DFT results

Task: estimate the r²SCAN result for Ca₃In₂Ga₉ (Immm).
Answer: width of hyperbolic range 0.00 eV and mean interband ε2 from 800 to 2500 nm 39

Q: What does r2SCAN+rVV10 give for Ba₂CuTe₂F₂ (P-4m2)?
A: The width of hyperbolic range is 0.61 eV and the mean interband ε2 from 800 to 2500 nm is 0.59.

Q: What does r2SCAN+rVV10 give for SrAu₂Bi₄ (Cmmm)?
A: The width of hyperbolic range is 0.00 eV and the mean interband ε2 from 800 to 2500 nm is 49.

Q: What does r²SCAN give for Zr₂Rh₅Pt (Pbam)?
A: The width of hyperbolic range is 0.00 eV and the mean interband ε2 from 800 to 2500 nm is 37.